Q: What does r2SCAN+U give for Ca<sub>5</sub>VO<sub>6</sub> in #12 (for T = 300 K)?
A: The lattice thermal conductivity is 18 W/(m K), the isotopically pure lattice thermal conductivity is 18 W/(m K), the lattice thermal conductivity in 100 nm grains is 9.7 W/(m K), the lattice thermal diffusivity is 6.8 mm²/s, the isochoric heat capacity is 2.64 MJ/(m³ K) and the heat capacity weighted anharmonic linewidth percent of frequency is 1.3.